First-principles data

crystal	space group	functional	remark	result
SrCeV2O8	#119	r2SCAN+U+rVV10	-	unit cell volume 342.7 Å³; number of atoms in the cell 24
AuPd2In	#164	PET-OMAD-S (machine-learned potential)	-	cell volume (4 atoms) 66.74 Å³
Ba5Ac2Nb16O40	Pm	r²SCAN	-	unit cell volume (Z = 1) 867.5 Å³
Hf2V	#129	HSEsol	-	unit-cell volume 114.5 Å³; number of formula units Z 2
AlHf4N4	#87	HSE	-	unit-cell volume 220.4 Å³; number of formula units Z 2
LaMgAg	#139	PET-MAD-S 1.6 (machine-learned potential)	doubtful: it relaxed to a cell whose proportions differ from the given one's by over 8%	volume of the conventional unit cell 312.2 Å³; number of atoms in the cell 12; volume per atom 26.02 Å³
CsIn2SbSe2	P-4m2	r2SCAN+rVV10	-	conventional cell volume 202.1 Å³; number of formula units Z 1; volume per atom 33.68 Å³
AlB3Sb2As2	#8	GGA-PBEsol	-	unit cell volume (16 atoms) 286.1 Å³
NaGeBO4	#82	r²SCAN	-	volume of the unit cell (14 atoms) 159.5 Å³
MgRh6Ge4	P-6m2	r²SCAN	-	volume of the conventional unit cell (11 atoms) 165.8 Å³
CdBe3S3Se	#25	GGA-PBEsol	-	unit cell volume 137.2 Å³; number of atoms in the cell 8
HfTiTl4Al6	#25	r²SCAN	-	unit cell volume (12 atoms) 247.9 Å³
KPtAu3C6N6	P312	BEEF-vdW	-	cell volume V 343.0 Å³; number of formula units Z 1; volume per atom 20.17 Å³
Rh3PdIn4	#139	r²SCAN	-	unit-cell volume 267.0 Å³; number of formula units Z 2; volume per atom 16.69 Å³
Ti4Au5C3	Pmmn	r²SCAN	-	volume of the unit cell (Z = 2) 335.0 Å³; volume per atom 13.96 Å³
Cd3Mn2ZnO6	#8	GGA-PBE	-	unit cell volume 359.0 Å³; number of atoms in the cell 24
La2Ni2Ga3	#12	r²SCAN	-	cell volume (14 atoms) 270.2 Å³; volume per atom 19.30 Å³
Ag2TeI6	#162	r2SCAN+D4	-	unit-cell volume 330.7 Å³; number of atoms in the cell 9
Sc2RuAl	#225	HSE	-	volume of the conventional unit cell 281.9 Å³; number of formula units Z 4; volume per atom 17.62 Å³
BaAgGe3	#42	r2SCAN+SOC	-	cell volume 460.5 Å³; number of formula units Z 4
Rh2CdSn	#225	GGA-PBEsol	-	volume of the conventional unit cell 257.8 Å³; number of formula units Z 4; volume per atom 16.11 Å³
K2O3(ClO4)	Pmn21	r²SCAN	-	volume of the conventional unit cell (Z = 2) 322.4 Å³
Sm3Ir	#62	r²SCAN	-	unit cell volume 456.3 Å³; number of formula units Z 4
Ba2In5B4N4	#187	GGA-PBEsol	-	unit cell volume 286.9 Å³; number of atoms in the cell 15
ZrSeTe	#11	rev-vdW-DF2	doubtful: it relaxed to a cell whose proportions differ from the given one's by over 8%	cell volume V (Z = 2) 168.8 Å³; volume per atom 28.13 Å³
Sc2Ti2BiSb	#65	GGA-PBEsol	-	unit cell volume 500.3 Å³; number of formula units Z 4
TiWO5	I4mm	PET-OMat-S (machine-learned potential)	-	volume of the unit cell (14 atoms) 252.2 Å³; volume per atom 18.02 Å³
Mg2Zr3Rh3	P63/mcm	r²SCAN	-	unit-cell volume (Z = 2) 289.6 Å³
ordered WSe1.5Te0.5	#44	PBE+D3(BJ)	-	unit-cell volume 505.4 Å³; number of atoms in the cell 24
Co18Ni14IrCu11	#160	r²SCAN	-	volume of the conventional unit cell (hexagonal axes, 132 atoms) 1439 Å³
orthorhombic CaCl2	#58	revPBE	-	unit cell volume (6 atoms) 183.1 Å³; volume per atom 30.51 Å³
Fe2HgF6	#136	PBE+U	-	unit-cell volume (18 atoms) 256.5 Å³